Computed values

Crystal	Space group	Theory	4d-projected electron count per Pd site in the occupied bands	Mean energy of the filled palladium 4d states measured from the Fermi level [eV]	3d-projected electron count per V site in the occupied bands	Mean energy of the filled vanadium 3d states measured from the Fermi level [eV]	3p-projected electron count per S site in the occupied bands	Mean energy of the filled sulfur 3p states measured from the Fermi level [eV]
PdVS2	R3m	r²SCAN	9.1	-2.77	3.9	-2.59	4.4	-4.85